DFT results

r2SCAN with HSE06's shift gives amorphous In56Sn30Ga14 oxide (remark: a learned potential made the glass) an index of refraction at 633 nm of 2.100.
r2SCAN with HSE06's shift predicts that non-crystalline Si87N13 (2.433 g/cm3) (remark: a learned potential made the glass; this method failed a lab check: refractive index) has an index of refraction at 633 nm of 4.109.
r2SCAN with HSE06's shift predicts that non-crystalline 88Al2O3·12La2O3 (remark: a learned potential made the glass) has an index of refraction at 633 nm of 1.721.
r2SCAN with HSE06's shift gives amorphous Si50N33C17 at 2.938 g/cm³ (remark: a learned potential made the glass; this method failed a lab check: refractive index) an index of refraction at 633 nm of 2.631.
r2SCAN with HSE06's shift gives non-crystalline 53.3In2O3·37.1Al2O3·9.5SiO2 (remark: a learned potential made the glass) an index of refraction at 633 nm of 1.904.
r2SCAN with HSE06's shift predicts that non-crystalline 23.2In2O3·40.8ZnO·17.6Ga2O3·18.3SnO2 (remark: a learned potential made the glass) has an index of refraction at 633 nm of 2.047.
r2SCAN with HSE06's shift predicts that non-crystalline (In2O3)0.95(Ga2O3)0.05 (remark: a learned potential made the glass) has an index of refraction at 633 nm of 2.148.
r2SCAN with HSE06's shift gives amorphous Ga39Sn36Zn25 oxide (remark: a learned potential made the glass) an index of refraction at 633 nm of 1.998.